{"formula": "HfPtAl", "sg": "P-62m", "case": "(10-10) surface, 6.1 Å film", "xc": "r2SCAN", "D(E) averaged from about 0.2 eV below to about 0.2 eV above E_F [states/eV per atom]": 0.836}
{"formula": "ZrNiCuSi2", "sg": "I-4m2", "case": "+2.4% strain applied along the [100] axis", "xc": "HISS", "D(E) averaged from about 0.2 eV below to about 0.2 eV above E_F [states/eV per atom]": 0.189, "energy difference ΔE with respect to the unstrained lattice [meV atom⁻¹]": 5.196, "σ_uniaxial (tensile > 0) [GPa]": 5.210}
{"formula": "Mn2CoPd", "sg": "P4/mmm", "xc": "r2SCAN", "D(E) averaged from about 0.2 eV below to about 0.2 eV above E_F [states/eV per atom]": 0.605, "degree of spin polarisation around E_F [%]": -50.65, "largest on-site spin moment [μ_B]": 3.760}
{"formula": "TaRu5Al4", "sg": "P4/mmm", "xc": "HSE06", "D(E) averaged from about 0.2 eV below to about 0.2 eV above E_F [states/eV per atom]": 0.404, "Hill shear modulus [GPa]": 129.9, "aggregate Young's modulus Y (VRH) [GPa]": 328.8, "elastic stiffness constant C11 [GPa]": 425.7, "elastic stiffness constant C12 [GPa]": 147.5, "elastic stiffness constant C13 [GPa]": 135.8}
{"formula": "LaTiAu2Ga", "sg": "I-4m2", "xc": "HISS", "D(E) averaged from about 0.2 eV below to about 0.2 eV above E_F [states/eV per atom]": 0.441, "Hill shear modulus [GPa]": 33.21, "aggregate Young's modulus Y (VRH) [GPa]": 89.96, "elastic stiffness constant C11 [GPa]": 137.1, "elastic stiffness constant C12 [GPa]": 87.91, "elastic stiffness constant C13 [GPa]": 86.09}
{"formula": "Co2FeB2", "sg": "P4/mbm", "case": "same cell size and shape as W2FeB2", "xc": "PBEsol", "D(E) averaged from about 0.2 eV below to about 0.2 eV above E_F [states/eV per atom]": 1.111, "degree of spin polarisation around E_F [%]": -56.61, "largest on-site spin moment [μ_B]": 2.533, "atomic orbital magnetic moment (most magnetic element) [μ_B]": 0.064}
{"formula": "Ta2NbIr3Al3", "sg": "Amm2", "xc": "SCAN", "D(E) averaged from about 0.2 eV below to about 0.2 eV above E_F [states/eV per atom]": 0.390}
{"formula": "Hf4RuN4", "sg": "I4/m", "xc": "BEEF-vdW", "D(E) averaged from about 0.2 eV below to about 0.2 eV above E_F [states/eV per atom]": 0.500}
{"formula": "AuGe4", "sg": "Ccce", "xc": "HSE03", "remark": "doubtful: the k-mesh, or the interpolation on it, may be too coarse", "D(E) averaged from about 0.2 eV below to about 0.2 eV above E_F [states/eV per atom]": 0.375}
{"formula": "TaGeSe2", "sg": "P63/mmc", "xc": "HSE06", "D(E) averaged from about 0.2 eV below to about 0.2 eV above E_F [states/eV per atom]": 0.395, "Hill shear modulus [GPa]": 35.37, "aggregate Young's modulus Y (VRH) [GPa]": 91.26, "elastic stiffness constant C11 [GPa]": 148.5, "elastic stiffness constant C12 [GPa]": 38.10, "elastic stiffness constant C13 [GPa]": 22.23}
{"formula": "BaPbRhGe2", "sg": "I4mm", "xc": "LDA (VWN)", "D(E) averaged from about 0.2 eV below to about 0.2 eV above E_F [states/eV per atom]": 0.390}
{"formula": "Ni2CuGa", "sg": "P4/mmm", "xc": "TPSS", "D(E) averaged from about 0.2 eV below to about 0.2 eV above E_F [states/eV per atom]": 0.295}
{"formula": "Hf2OCl5", "sg": "I4/mmm", "case": "-2% biaxial strain in the (001) plane", "xc": "mBEEF", "D(E) averaged from about 0.2 eV below to about 0.2 eV above E_F [states/eV per atom]": 0.303}
{"formula": "ReV2S2Se4", "sg": "P3m1", "xc": "rev-vdW-DF2", "D(E) averaged from about 0.2 eV below to about 0.2 eV above E_F [states/eV per atom]": 0.548, "degree of spin polarisation around E_F [%]": -20.22, "largest on-site spin moment [μ_B]": 0.832}
{"formula": "CdSiN2", "sg": "I-4m2", "case": "same cell size and shape as CdCN2", "xc": "TM", "D(E) averaged from about 0.2 eV below to about 0.2 eV above E_F [states/eV per atom]": 0.086}
{"formula": "BaPdLiGa", "sg": "R3m", "xc": "r²SCAN+SOC", "D(E) averaged from about 0.2 eV below to about 0.2 eV above E_F [states/eV per atom]": 0.716, "Fermi velocity averaged over the Fermi surface [10⁵ m/s]": 3.564}